First-principles data

Crystal	Space group	Theory	Remark	Result
tetragonal TiGeO₄	P-42₁m	DFT-PBEsol	-	volume of the conventional unit cell (12 atoms) 119.0 Å³; volume per atom 9.913 Å³
D0a Cu₃Al	-	EAM (force field)	-	unit cell volume 99.43 Å³; number of atoms in the cell 8; volume per atom 12.43 Å³
tetragonal SnWO₅	I4mm	CHGNet 0.3.0 (machine-learned potential)	-	volume of the conventional unit cell (Z = 2) 266.8 Å³
cubic SrGeF₆ (strontium hexafluorogermanate)	Fm-3m	DFT-HSE06	-	conventional cell volume 599.4 Å³; number of atoms in the cell 32; volume per atom 18.73 Å³
orthorhombic HfBi	Cmcm	DFT-r2SCAN	-	cell volume (Z = 12) 591.1 Å³
orthorhombic NaS (sodium disulfide)	Cmce	SevenNet-0 (machine-learned potential)	doubtful: it relaxed to a cell whose proportions differ from the given one's by over 8%	cell volume V 386.3 Å³; number of atoms in the cell 16; volume per atom 24.14 Å³
fluorite-type purple gold	-	BLYP	-	unit-cell volume 232.1 Å³; number of formula units Z 4
trigonal ordered Hf₀.₅Zr₀.₅N	P3m1	PET-MAD-S 1.6 (machine-learned potential)	-	volume of the unit cell 188.4 Å³; number of atoms in the cell 16
orthorhombic Al₅N₄As	Imm2	r2SCAN+rVV10	-	volume of the conventional unit cell (Z = 2) 241.5 Å³
monoclinic Ba₂BiNbO₆	C2/m	DFT-r2SCAN	-	unit cell volume (Z = 2) 315.4 Å³
trigonal CSi₂	P-3m1	DFT-PBEsol	-	volume of the conventional unit cell 89.57 Å³; number of atoms in the cell 6
simple cubic arsenic	-	DFT (LDA)	-	unit cell volume (1 atom) 20.06 Å³; volume per atom 20.06 Å³
InB5P3As3	Cm	BEEF-vdW	-	unit cell volume (Z = 2) 357.4 Å³
orthorhombic PbCu₃Te₂Se₂	Fmm2	DFT-HSE06	-	unit cell volume (Z = 4) 824.2 Å³
chalcopyrite magnesium silicon arsenide	-	DFT (LDA)	-	cell volume V 366.7 Å³; number of atoms in the cell 16
orthorhombic NbMo₃	Cmmm	DFT (LDA)	-	unit cell volume (Z = 2) 124.0 Å³